Calculated properties

Calculations on the Ba-Sr-Zn-In compound BaSrZn2In2 in P-3m1 with DFT (r2SCAN) yield an unscreened Drude ħω_p of 3.24 eV, an unscreened plasma energy (minimum over polarisation directions) of 3.13 eV, a lowest plasmon frequency of 10.49 eV, a quasi-static Q_LSPR (−ε_1/ε_2) at 633 nm of 0.57, a solar absorptance of an opaque sample of 44 % and a luminous transmittance of a 10 nm thick film of 37 %.
Calculations on Ga7P5Sb2 in R3m (on the lattice of In7P5Sb2) with DFT-PBEsol yield a lowest ω_opt(Γ) (< 0 if imaginary) of 31.08 cm⁻¹.